r2SCAN meta-GGA run on Na₄Pd₃RhO₈ (sodium palladium rhodium oxide) (C2/m) finished: states at the Fermi level = 0.13 per eV per atom
r2SCAN meta-GGA run on Hf-Rh compound Hf₂Rh₃ (C2/m) finished: states at the Fermi level = 0.35 per eV per atom
r2SCAN meta-GGA run on Ta-Nb-Zn compound TaNb₆Zn (Amm2) finished: states at the Fermi level = 1.06 per eV per atom
r2SCAN meta-GGA run on ZnGa₃ON₃ (P1) finished: states at the Fermi level = 0.005 per eV per atom